Computed values

compound, space group, system, theory, remark, result
Al4 As1 Te3, I4/mmm, -, DFT (PBEsol), -, lowest zone-centre optic mode frequency (negative when imaginary) -53.13 cm⁻¹
YbCuBi, P63mc, "(10-10) surface, 4.0 Å film", hybrid DFT (HSE06), -, calculated minimum direct energy gap 0.771 eV
Ni1 O6 Y3, R3̄, -, r2SCAN+U, -, formation energy -3.16 eV/atom
Bi1 Sb3 Te6, R3̄m, V_Sb, r2SCAN+rVV10 with HSE06 band edges, -, transition level ε(0/−1) measured from the VBM 0.00 eV; transition level ε(0/−1) measured down from the CBM 0.52 eV; transition level ε(−1/−2) measured from the VBM 0.00 eV; transition level ε(−1/−2) measured down from the CBM 0.52 eV; transition level ε(−2/−3) measured from the VBM 0.01 eV; transition level ε(−2/−3) measured down from the CBM 0.51 eV
Fe4 O24 P7, P1̄, -, r2SCAN+U, -, formation energy relative to the convex hull 29 meV/atom; volumetric mass density 3.09 g/cm3
scheelite calcium tungsten oxide, -, Wᵢ, r2SCAN with HSE06 band edges, further charges may be stable, number of unpaired spins in charge state +4 0.00; number of unpaired spins in charge state +3 1; number of unpaired spins in charge state +2 0.00; number of unpaired spins in charge state +1 1; number of unpaired spins in charge state 0 0.00
Li5 O6 Tc1, C2/m, -, DFT (r2SCAN), -, calculated minimum direct band gap 1.80 eV
tetragonal Mn₂Au(001) on a trirutile MgTa₂O₆(100) substrate, -, -, r2SCAN+rVV10, -, minimum interfacial distance 1.87 angstrom; interfacial dipole -1.28 eV
Ni6 Zn1 Zr2, P3̄m1, -, DFT (r2SCAN), -, 450 nm reflectance 56 %; 550 nm reflectance 63 %; 633 nm reflectance 61 %; 650 nm reflectance 62 %
In3 Na3 S4 Se2, C2/m, -, DFT (PBEsol), -, bulk modulus 47 GPa
Mn1 Ni2 O24 P6 Ti3, R3, 600 K, r2SCAN+U, -, lattice thermal conductivity along the a axis within a single 100 nm grain 1.6 W/m·K; b-axis lattice thermal conductivity of a single 100 nm grain 1.6 W/m·K; lattice thermal conductivity along the c axis within a single 100 nm grain 1.4 W/m·K
B2 Cs1 O6 Ta1, Pmn2₁, "N_O, 2a (0, 0.48, 0.74)", r2SCAN with HSE06 band edges, -, number of unpaired spins in charge state +1 0.00; number of unpaired spins in charge state 0 1; number of unpaired spins in charge state -1 0.00
Au4 Cu3 Mg1, Pmma, -, DFT (r2SCAN), -, Fermi-level density of states g(E_F) in the presence of SOC 0.30 per eV per atom
Al1 W3, Pm3̄n, -, DFT (r2SCAN), -, modulus of rigidity 155 GPa; Young's modulus E 390 GPa; Poisson's ratio 0.26; volumetric mass density 15.6 g/cm3; bulk modulus −V(∂P/∂V) 268 GPa; universal anisotropy index A^U 0.28
Br6 Cs2 Ge1 Pb1, Fm3̄m, -, r2SCAN+rVV10, -, normalized first moment of the occupied Ge 4s projected density of states about the VBM -7.14 eV; electron occupation of the 4p subshell per germanium atom 1.7; electron occupation of the 4p subshell per bromine atom 5.5; normalized first moment of the occupied Br 4p projected density of states about the VBM -3.09 eV
Co2 Y1 Zn3, Imma, -, DFT (r2SCAN), -, modulus of rigidity 53.0 GPa; Young's modulus E 137 GPa; Poisson's ratio 0.29; volumetric mass density 7.25 g/cm3; bulk modulus −V(∂P/∂V) 108 GPa; universal anisotropy index A^U 0.04
B6 Cr2 Sc1, P6/mmm, -, r2SCAN + spin-orbit coupling, -, orbital magnetic moment of scandium with spins along c -0.002 μ_B; Sc orbital magnetic moment (spin quantization axis along a) -0.002 μ_B
alpha-SrGe(PO₄)₂, -, -, DFT (r2SCAN), without LO-TO splitting, highest optical phonon frequency at Γ 1206 cm⁻¹
cubic Sc2O3, Ia-3, Al on Sc's site next to Mg on Sc's site, hybrid DFT (HSE06), -, total magnetic moment in charge state 0 1 μ_B; total magnetic moment in charge state -1 0 μ_B
paralaurionite (lead hydroxide chloride), -, "N_O, at the chemical potential limit most favorable to the defect", r2SCAN+rVV10 with HSE06 band edges, -, formation energy with the Fermi level at midgap 2.73 eV
Be1 Mg3 S4, R3m, -, DFT (r2SCAN), -, cell volume per atom 17.3 A^3/atom
SrGe2F6, C2/m, -, r2SCAN+rVV10, -, unsigned quadrupole coupling constant (QCC) of Ge 84.5 MHz; highest zero-field quadrupole resonance frequency of the Ge nuclei 14.0 MHz
Ga2 Pd1, Cmce, -, DFT (r2SCAN), -, plasma frequency ω_p 6.31 eV; Fermi-surface rms average of v_F 8.80 ×10⁵ m/s; ρλ 11.3 ×10⁻¹⁶ Ω m²; smallest intraband plasma frequency 4.69 eV; ħω_p (max) 7.04 eV; resistivity–mean free path product along the best axis 9.50 ×10⁻¹⁶ Ω m²
Ba8 Pt5, Amm2, "(010) surface, top layer Ba, then Ba and Pt", DFT (r2SCAN), -, work function Φ 2.28 eV